Compound, Symmetry, System, Functional, Remark, Result
akimotoite (magnesium metasilicate), -, phosphorus on the silicon site (P_Si), DD-RSH-CAM, -, (-1/+1) transition level above the valence band 7.51 eV; (-1/+1) transition level below the conduction band 2.69 eV
non-crystalline Si22.3Y16.3B2O33.8N25.5, -, -, r2SCAN+rVV10, a learned potential made the glass, electronic dielectric constant 3.74; static dielectric constant 12.5
rhombohedral Ti2Mn3Co, R-3m, -, r2SCAN, -, V/N 14.1 Å³/atom
orthorhombic TlMnHfS3, Cmcm, -, r2SCAN, -, Fermi-level DOS including spin-orbit effects 0.26 per eV per atom
hexagonal Rh2SbTe, P-6m2, -, r2SCAN, -, modulus of rigidity (G) 50.8 GPa; Young's modulus (Y) 136 GPa; Poisson ratio 0.34; D_calc 9.66 g cm⁻³; incompressibility K 144 GPa; universal anisotropy index A^U 0.26
monoclinic copper diphosphide (CuP2), P2_1/c, -, r2SCAN, -, frequency of the strongest IR mode 444 cm-1; band strength A of the most intense IR absorption 28.1 km/mol; total IR intensity 87.5 km/mol; highest polar LO phonon frequency 469 cm-1
tetragonal YTaGe, P4/nmm, -, r2SCAN, -, formation energy -0.68 eV per atom
rhombohedral Mg2Rh3Sn2, R-3m, -, r2SCAN, -, volume-normalised absorption cross-section of a small spherical particle in water over 400–700 nm 24 μm²/μm³; volume-normalised absorption cross-section of a small spherical particle in water over 700–1350 nm 6.0 μm²/μm³
monoclinic Na2UNpN4, P2/m, -, r2SCAN, -, cohesive energy (E_coh) 5.09 eV per atom; D_calc 8.03 g cm⁻³; energy of formation including the spin-orbit interaction -1.237 eV per atom
Y6Ag5Sb, Immm, -, r2SCAN, -, wavelength at the reflectance minimum 430 nm; reflectivity at the dip wavelength 38 %
monoclinic Pd5Sn, C2/m, -, HSE06, -, density of states within about 0.2 eV of the Fermi energy 0.368 states/eV per atom
cubic SrTl (110)/cubic PbTe (110) stack, -, -, r2SCAN+rVV10, -, shortest film–substrate distance 3.23 Å
monoclinic Sr2InHfO6, P2_1/c, -, r2SCAN, -, N_4d(EF) of Sr in states/(eV·Sr atom) 0.049; N_5s(EF) of In in states/(eV·In atom) 0.004; N_5p(EF) of In in states/(eV·In atom) 0.012; N_5d(EF) of Hf in states/(eV·Hf atom) 0.028; N_2p(EF) of O in states/(eV·O atom) 1.02
HgCd5S4Te2, P3m1, -, PBEsol0, -, computed bandgap energy 1.05 eV
monoclinic Ce4Te3S4, C2/m, -, r2SCAN+rVV10, -, minimum Ce–S interatomic distance 2.80 Å; Te–Te nearest-neighbor distance 2.80 Å; minimum Ce–Te interatomic distance 3.22 Å
orthorhombic YbAcON, Pca2_1, -, r2SCAN, -, average QTAIM charge of Yb 1.56 e; average QTAIM charge of Ac 1.90 e; average QTAIM charge of O -1.51 e; average QTAIM charge of N -1.95 e